- InLi$_{5}$O$_{4}$ [#12]: r2SCAN+rVV10 cell volume (Z = 2) 180.2 Å³
- Pt2Mo-type Ni$_{2}$Mo [#71]: DFT (PBEsol) cell volume (Z = 2) 71.30 Å³
- Fe$_{2}$O$_{3}$ [#167]: DFT (PBEsol) (remark: doubtful: the run may have ended in a false, metastable or unconverged electronic or spin state) cell volume (hexagonal axes, 30 atoms) 257.0 Å³
- In$_{2}$La$_{6}$NO [#225]: DFT (PBEsol) cell volume (Z = 4) 1022 Å³
- AlBN$_{2}$ [#164]: PBE+D3(BJ) cell volume 97.90 Å³, number of formula units Z 2
- CuPt-ordered InAlP2 [R3m]: PET-OMat-S+D3(BJ) (machine-learned potential) cell volume (hexagonal axes) 273.1 Å³, number of formula units Z 3
- Ta$_{2}$Se$_{5}$ [#59]: HSE06+D3(BJ) cell volume 423.1 Å³, number of formula units Z 2, volume per atom 30.22 Å³
- MoZrF$_{6}$ [#139]: r2SCAN meta-GGA cell volume (Z = 2) 321.1 Å³
- NaSe [#189]: r2SCAN meta-GGA cell volume 301.8 Å³, number of atoms in the cell 12
- ZnHgSe$_{2}$ [#8]: DFT (PBEsol) cell volume 405.7 Å³, number of formula units Z 4
- hexagonal close-packed Na: PET-MAD-S 1.6 (machine-learned potential) cell volume (2 atoms) 75.63 Å³
- Ti$_{13}$Sc$_{10}$N$_{27}$ [#8]: r2SCAN meta-GGA cell volume 1097 Å³, number of formula units Z 2